Zn₄TeSe₂S in No. 121
functional: r2SCAN
band center of the strongest IR absorption: 199 cm^-1
I_IR of the strongest band: 518 km/mol
ΣI_IR: 1665 km/mol
maximum polar LO phonon wavenumber: 312 cm^-1

magnesium cadmium zinc selenide Mg₃Cd₂ZnSe₆ in No. 115
functional: HSE06
calculated bandgap energy: 2.56 eV